Crystal	Space group	System	Theory	Remark	Surface energy σ [J m-2]
V2PdC	R-3m	(10-14) surface, ending in V over PdC	DFT-r2SCAN	-	1.97
monoclinic InAl31Sb16P16 (210)	C2	-	DFT-r2SCAN	-	0.78
monoclinic La4PtTe2S (100)	P2/m	half a layer of TeS termination above La	r²SCAN+rVV10	-	1.09
orthorhombic ScB3O6 (100)	Ibam	-	DFT-r2SCAN	-	0.68
orthorhombic BaMgS2 (001)	Pnma	film 6.9 angstroms in thickness	HISS	doubtful: it includes the strain energy of another functional's geometry	0.58
β-zinc diphosphide (100)	-	Zn termination above P	DFT-r2SCAN	-	0.60
tetragonal W2Al (111)	P4_2/mnm	-	DFT-r2SCAN	-	2.94
rhombohedral K2Sr6Cd7Ge39 (12-32)	R3	-	r²SCAN+rVV10	may be polar	0.80
monoclinic RbNaTe5 (110)	Cm	-	DFT-r2SCAN	-	0.12
RbNbTeO6	Imma	(010) surface	DFT-r2SCAN	-	1.04
La2RuN3	Immm	(110) surface	DFT-r2SCAN	-	1.10
In2GeS4	Pnma	(100) surface, ending in S over Ge	DFT-r2SCAN	-	0.29
wurtzite lithium bromide (11-20)	-	-	DFT-r2SCAN	-	0.21
hexagonal La2RhGe3 (11-21)	P6/mmm	-	DFT-r2SCAN	-	1.11
Cu2TaPdTe4	P-42m	(100) surface	DFT-r2SCAN	-	0.39
MoSi2-type Ti2Pd	I4/mmm	(101) surface, 8.8 Å film	DFT-PBEsol	-	2.25
rhombohedral Fe5Co2 (11-20)	R-3m	-	r²SCAN+rVV10	-	2.99
cubic SmCu3Fe4O12 (111)	Im-3	-	r²SCAN+U	may be polar	1.50
hexagonal Zr2Ge (10-10)	P-62m	film 19.2 angstroms in thickness	DFT (LDA)	doubtful: it includes the strain energy of another functional's geometry	2.10
orthorhombic La3AlPo6 (021)	Cmc2_1	-	DFT-r2SCAN	-	0.33
LaMgGa	P-62m	(21-31) surface	DFT-PBEsol	-	1.09
orthorhombic HfPtSi (101)	Pnma	-	DFT-r2SCAN	-	2.29
triclinic ordered Sn0.9375Si0.0625H4 (100)	P1	-	r²SCAN+rVV10	-	0.10
CsNO3	R3m	(01-15) surface	r²SCAN+rVV10	-	0.20
tetragonal Mg4AlSn (101)	P4/mmm	film 7.7 angstroms in thickness	DFT-r2SCAN	-	0.51
hexagonal Fe7B3 (11-20)	P6_3mc	-	DFT-r2SCAN	-	2.68
tetragonal ordered Hf1.5Ti0.5Pd (110)	P4mm	film 9.1 angstroms in thickness	DFT-r2SCAN	-	1.99
Sc3Te4	C2/m	(20-1) surface, ending in Te over Sc	r²SCAN+rVV10	-	0.40
orthorhombic Ca2NiPd2 (013)	Immm	NSP calculation	DFT-r2SCAN	-	1.05
orthorhombic Sc6Ag5 (121)	Immm	-	DFT-r2SCAN	-	1.25
tetragonal niobium monoarsenide (NbAs)	I4_1md	(001)-oriented surface	DFT-r2SCAN	-	2.12
orthorhombic SrCaZnSbAs (010)	Cmc2_1	Sr termination above As	r²SCAN+rVV10	-	0.97